Simulation summary

At the SevenNet-0 (machine-learned potential) level, Hf at the Zr position (HfZr) (next to 5 Rh and 3 Ru) in Zr3RuRh2 [P-3m1] (1 in 18) shows a substitution energy E_sub of -0.31 eV.
According to optPBE-vdW, Zr substituting for Hf in HfTaV2Ge2 [P4mm] (1 in 4) has a substitution energy E_sub of -0.16 eV.
According to DFT (PBEsol), Hf2Ti2In [Pmmm] has an atomic volume of 19.5 A^3/atom.
According to HSE06 hybrid DFT, PbSi7C2 [Imm2] has an atomic volume of 15.7 A^3/atom.